DFT results

Q: What does r2SCAN give for ZnRh₅ (space group C2/m, monoclinic)?
A: The Drude plasma frequency is 4.59 eV, the Fermi-surface rms average of v_F is 2.94 ×10⁵ m/s, the ρλ is 7.98 ×10⁻¹⁶ Ω m², the smallest intraband plasma frequency is 4.06 eV, the maximum plasma frequency is 5.23 eV and the resistivity–mean free path product along the best axis is 6.57 ×10⁻¹⁶ Ω m².

Task: estimate the r2SCAN result for FeMnCrAs (space group F4̄3m, cubic).
Answer: Drude plasma frequency 1.77 eV, Fermi-surface rms average of v_F 2.26 ×10⁵ m/s, ρλ 45.6 ×10⁻¹⁶ Ω m² and spin polarization of the current 72 %

Q: What does r2SCAN give for CuPd₂Ti (space group Pmmn, orthorhombic)?
A: The Drude plasma frequency is 4.43 eV, the Fermi-surface rms average of v_F is 4.70 ×10⁵ m/s, the ρλ is 12.5 ×10⁻¹⁶ Ω m², the smallest intraband plasma frequency is 3.45 eV, the maximum plasma frequency is 4.92 eV and the resistivity–mean free path product along the best axis is 10.3 ×10⁻¹⁶ Ω m².

Task: estimate the r2SCAN result for Pd₃NbHf₄ (space group P4/mmm, tetragonal).
Answer: Drude plasma frequency 4.39 eV, Fermi-surface rms average of v_F 3.78 ×10⁵ m/s, ρλ 10.4 ×10⁻¹⁶ Ω m², smallest intraband plasma frequency 3.05 eV, maximum plasma frequency 4.93 eV and resistivity–mean free path product along the best axis 8.34 ×10⁻¹⁶ Ω m²

Q: What does r2SCAN give for ZnAuAg₃ (space group C2/m, monoclinic)?
A: The Drude plasma frequency is 7.36 eV, the Fermi-surface rms average of v_F is 11.7 ×10⁵ m/s, the ρλ is 11.1 ×10⁻¹⁶ Ω m², the smallest intraband plasma frequency is 6.89 eV, the maximum plasma frequency is 7.68 eV and the resistivity–mean free path product along the best axis is 10.4 ×10⁻¹⁶ Ω m².

Q: What does r2SCAN+rVV10 give for La₂SbTe (space group R3̄m, rhombohedral)?
A: The Drude plasma frequency is 3.86 eV, the Fermi-surface rms average of v_F is 6.63 ×10⁵ m/s, the ρλ is 22.6 ×10⁻¹⁶ Ω m², the smallest intraband plasma frequency is 3.79 eV, the maximum plasma frequency is 3.99 eV and the resistivity–mean free path product along the best axis is 21.0 ×10⁻¹⁶ Ω m².

Q: What does r2SCAN give for Ga₂Pd₄ZrHf (space group P6̄m2, hexagonal)?
A: The Drude plasma frequency is 4.63 eV, the Fermi-surface rms average of v_F is 4.82 ×10⁵ m/s, the ρλ is 12.4 ×10⁻¹⁶ Ω m², the smallest intraband plasma frequency is 3.49 eV, the maximum plasma frequency is 5.11 eV and the resistivity–mean free path product along the best axis is 10.7 ×10⁻¹⁶ Ω m².

Task: estimate the r2SCAN result for AlCuGd (space group P6̄2m, hexagonal).
Answer: Drude plasma frequency 3.14 eV, Fermi-surface rms average of v_F 3.67 ×10⁵ m/s, ρλ 21.0 ×10⁻¹⁶ Ω m², smallest intraband plasma frequency 2.89 eV, maximum plasma frequency 3.57 eV and resistivity–mean free path product along the best axis 15.6 ×10⁻¹⁶ Ω m²

Task: estimate the r2SCAN+U+rVV10 result for titanium(I) fluoride (space group P3m1, trigonal).
Answer: Drude plasma frequency 0.64 eV, Fermi-surface rms average of v_F 1.21 ×10⁵ m/s, ρλ 153 ×10⁻¹⁶ Ω m², smallest intraband plasma frequency 0.01 eV, maximum plasma frequency 0.78 eV and resistivity–mean free path product along the best axis 102 ×10⁻¹⁶ Ω m²

Task: estimate the r2SCAN+rVV10 result for Ba₄SbI₃ (space group P2/c, monoclinic).
Answer: Drude plasma frequency 3.09 eV, Fermi-surface rms average of v_F 5.77 ×10⁵ m/s, ρλ 31.2 ×10⁻¹⁶ Ω m², smallest intraband plasma frequency 2.88 eV, maximum plasma frequency 3.25 eV and resistivity–mean free path product along the best axis 28.5 ×10⁻¹⁶ Ω m²

Q: What does r2SCAN give for Rh₅Co₄ (space group I4/mmm, tetragonal)?
A: The Drude plasma frequency is 5.69 eV, the Fermi-surface rms average of v_F is 4.43 ×10⁵ m/s, the ρλ is 7.74 ×10⁻¹⁶ Ω m², the smallest intraband plasma frequency is 5.42 eV, the maximum plasma frequency is 6.19 eV and the resistivity–mean free path product along the best axis is 6.33 ×10⁻¹⁶ Ω m².

Task: estimate the r2SCAN result for HfLa₃P₅ (space group P6₃/mcm, hexagonal).
Answer: Drude plasma frequency 3.40 eV, Fermi-surface rms average of v_F 6.58 ×10⁵ m/s, ρλ 30.9 ×10⁻¹⁶ Ω m², smallest intraband plasma frequency 1.99 eV, maximum plasma frequency 5.17 eV and resistivity–mean free path product along the best axis 16.0 ×10⁻¹⁶ Ω m²

Q: What does r2SCAN give for Pd₄Y₃As₄ (space group Immm, orthorhombic)?
A: The Drude plasma frequency is 2.77 eV, the Fermi-surface rms average of v_F is 4.55 ×10⁵ m/s, the ρλ is 30.9 ×10⁻¹⁶ Ω m², the smallest intraband plasma frequency is 1.92 eV, the maximum plasma frequency is 3.13 eV and the resistivity–mean free path product along the best axis is 24.4 ×10⁻¹⁶ Ω m².

Task: estimate the r2SCAN+rVV10 result for AgTe3 (space group I4/mmm).
Answer: Drude plasma frequency 6.33 eV, Fermi-surface rms average of v_F 9.99 ×10⁵ m/s, ρλ 14.3 ×10⁻¹⁶ Ω m², smallest intraband plasma frequency 3.59 eV, maximum plasma frequency 7.33 eV and resistivity–mean free path product along the best axis 11.3 ×10⁻¹⁶ Ω m²

Q: What does r2SCAN give for Co₂Cr₃N (space group P4₁32, cubic)?
A: The Drude plasma frequency is 1.28 eV, the Fermi-surface rms average of v_F is 1.18 ×10⁵ m/s, the ρλ is 39.1 ×10⁻¹⁶ Ω m² and the spin polarization of the current is 51 %.

Task: estimate the r2SCAN result for LaCaB₁₂ (space group Fm3̄m, cubic).
Answer: Drude plasma frequency 3.99 eV, Fermi-surface rms average of v_F 8.93 ×10⁵ m/s and ρλ 27.9 ×10⁻¹⁶ Ω m²